First-principles data

At the LAK level, Pb5SnS3TeSe2 (space group Cm, no. 8) shows a calculated lowest direct bandgap of 0.954 eV.

At the PBEsol+DMFT level, Al3Rh2Nb (space group P4/mmm, no. 123) shows a largest local d moment surviving at long times in the paramagnet of 0.093 Bohr magnetons, a largest instantaneous d-electron local moment of 1.710 Bohr magnetons and a mass enhancement m*/m of 1.089.

At the hybrid DFT (HSE06) level, Sn2PtLaSi (space group I4mm, no. 107) shows an average DOS within approximately ±0.2 eV of the Fermi level of 0.210 states/eV per atom.

At the hybrid DFT (HSE06) level, Sr3Mn2MoO9 (space group P-3m1) shows a calculated VBM–CBM gap of 0.00 eV.

At the DFT (r2SCAN) level, the (010) surface of Nb5Ga (space group Cmmm) shows an E_surf of 1.96 J/m^2.

At the DFT (r2SCAN) level, TmPtGa (space group Pnma) shows a plasma frequency ω_p of 4.30 eV, a root-mean-square Fermi velocity of 5.42 ×10⁵ m/s, a resistivity–mean free path product (ρλ) of 15.2 ×10⁻¹⁶ Ω m², a lowest Drude plasma frequency of 3.49 eV, a max. plasma freq. of 4.78 eV and a ρ × λ (best axis) of 12.0 ×10⁻¹⁶ Ω m².

At the DFT (r2SCAN) level, NiPdGe (space group P4/nmm, no. 129) (+1.5% strain applied along the [110] axis) shows an average DOS within approximately ±0.2 eV of the Fermi level of 0.165 states/eV per atom, a ΔE vs. the undeformed cell of 1.823 meV/atom and a uniaxial stress (tension positive) of 2.818 GPa.

According to DFT (r2SCAN), glassy Ti0.72Al0.22Zr0.06O1.89 (remark: a learned potential made the glass) has a total dielectric constant (electronic + ionic) of 25.114.

According to DFT (r2SCAN), Al2PtPd (space group P21, no. 4) has a Pd 4d partial density of states at the Fermi level per eV per Pd atom of 0.11, a Pt 5d partial density of states at the Fermi level per eV per Pt atom of 0.15 and an Al 3p partial density of states at the Fermi level per eV per Al atom of 0.19.

According to DFT (PBEsol), ordered In0.2Ga0.4Al0.4Sb (space group I-4m2, no. 119) (remark: doubtful: the gap is so narrow that the bands may be inverted) has a directionally averaged hole effective mass (harmonic mean) of 0.063 m_e.

According to DFT (r2SCAN), fergusonite NbLaO4 has a per-atom electron population of the occupied La(5d) states of 1.1, a centre of gravity of the occupied La 5d states with respect to the top of the valence band of -2.59 eV, a per-atom electron population of the occupied La(4f) states of 0.2, a centre of gravity of the occupied La 4f states with respect to the top of the valence band of -1.61 eV, a per-atom electron population of the occupied Nb(4d) states of 2.6 and a centre of gravity of the occupied Nb 4d states with respect to the top of the valence band of -3.11 eV.

At the r2SCAN+U level, LaNiO3 (space group Pm-3m) shows an Im ε_inter at ħω = 0.5 eV of 3.7, an Im ε_inter at ħω = 0.75 eV of 4.4, an Im ε_inter at ħω = 1 eV of 5.6, an Im ε_inter at ħω = 1.25 eV of 6.8, an Im ε_inter at ħω = 1.5 eV of 3.8 and an Im ε_inter at ħω = 2 eV of 2.3.

According to HSE06 fit to orders, Monte Carlo, GaMoO3 (space group R-3) (transition: Néel) has a T_N from exchange constants fitted to HSE06 energies of spin configurations of 920 K.

At the DFT (r2SCAN) level, BaGeO2 (space group P-1, no. 2) shows an atomic volume of 18.5 Å3/atom.

At the DFT (r2SCAN) level, painite (CaAl9ZrO18B) shows an isochoric specific heat capacity (298 K) of 0.715 J/(g K).

According to DFT (PBEsol), AlInO3 (space group R3c, no. 161) (-1% isotropic strain within the (10-10) plane) has a low-frequency dielectric constant of 13.7.

According to r2SCAN+rVV10, ordered Rb2Se0.5S0.5 (space group P4/mmm, no. 123) has a modulus of rigidity of 7.0 GPa, an E-modulus of 18.5 GPa, a Poisson ratio of 0.32, a ρ of 3.12 g/cc, a B of 17.5 GPa and a universal anisotropy of 0.11.

According to r2SCAN with HSE06 band edges, antisite N on the Al sublattice in Al2GaN3 (space group Cm, no. 8) (2a site at (0.67, 0, 0.33)) (remark: further charges may be stable) has a number of unpaired electrons in the +2 charge state of 0.00, a number of unpaired electrons in the +1 charge state of 1, a number of unpaired electrons in the 0 charge state of 0.00, a number of unpaired electrons in the -1 charge state of 1 and a number of unpaired electrons in the -2 charge state of 0.00.

According to r2SCAN with HSE06 band edges, Se on Sb's site in half-Heusler ScNiSb (space group F-43m) has an E(+/0) - E_VBM of 0.37 eV and a donor ionization energy (+/0) of 0.03 eV.

At the hybrid DFT (HSE06) level, SnCdP2 chalcopyrite (-3% isotropic strain within the (001) plane) shows a calculated lowest direct bandgap of 1.289 eV, a ΔE vs. the undeformed cell of 13.76 meV/atom and a mean in-plane stress (negative in compression) of -2.876 GPa. In the lab, unstrained SnCdP2 (I-42d) shows a band gap of 1.23 eV (77 K, direct, A transition, photoluminescence).

At the DFT (r2SCAN) level, AuLaO3 (space group Pbcm, no. 57) shows a conduction-band effective mass along c of 1.5 m_e, an electron m* (∥ a) of 5.3 m_e and an electron effective mass along the b axis of 17 m_e.

At the DFT (r2SCAN) level, CoNd2N3 (space group Immm, no. 71) shows a formation energy of -1.08 eV atom⁻¹.

According to DFT (LDA), GaPtNb (space group F-43m, no. 216) has a minimum optical phonon frequency ω_min at the Γ point (imaginary modes negative) of 196.8 1/cm.

According to DFT (r2SCAN), a (001)-oriented InAg2SrGe surface (space group Imm2, no. 44) (outermost layer Sr, subsurface Ge) has an E_vac − E_F of 2.34 eV.

According to DFT (r2SCAN), In2HfSc9 (space group P4/mmm, no. 123) has an elastic modulus c11 of 98.1 GPa, an elastic modulus c12 of 47.4 GPa, an elastic modulus c13 of 50.2 GPa, an elastic modulus c33 of 92.4 GPa, an elastic modulus c44 of 57.7 GPa and an elastic modulus c66 of 58.2 GPa.

According to DFT (r2SCAN), pyrite-type CdS2 has a modulus of rigidity of 26 GPa and an E-modulus of 70 GPa.

At the r2SCAN+rVV10 level, La2GeS (space group R-3m, no. 166) shows a formation energy of -1.72 eV atom⁻¹.

At the r2SCAN+D3(BJ) level, ordered InSe0.75S0.25 (space group R3m, no. 160) (-1% isotropic strain within the (0001) plane) shows a perpendicular strain ε_⊥ along the (0001) normal of 0.737 %.

According to r2SCAN+rVV10, YBiO (space group P4/nmm) has a ρ of 7.80 g/cc, a decomposition energy (negative if stable) of 40 meV/atom, a cohesive energy of the solid of 5.70 eV atom⁻¹ and a DOS(E_F) of 0.18 per eV per atom.

At the r2SCAN+rVV10 level, glassy Ga0.74Al0.26O1.5 (remark: a learned potential made the glass) shows an average Born effective charge of Al of 2.86 e, an average Born effective charge of Ga of 2.93 e and an average Born effective charge of O of -1.94 e.

According to DFT (r2SCAN), V2Nb (space group Fd-3m, no. 227) has an a-axis lattice constant of 7.126 Å, a ρ of 7.150 g/cc and an average nearest-neighbor distance of 2.664 Å.

At the HSEsol level, AlTi3O (space group Cmcm, no. 63) shows an average DOS within approximately ±0.2 eV of the Fermi level of 0.395 states/eV per atom.